DFT results

Calculations on Hf₂SnC MAX phase (P6₃/mmc) with r2SCAN yield a ξ_0 (clean limit, r2SCAN) of 1619 nm, a defect-free London length λ_L with the r2SCAN functional of 44 nm, a twice the first moment of the Eliashberg function α²F(ω) in r2SCAN of 345 meV² and an electron-phonon-coupling-weighted log-average phonon energy of 17.8 meV.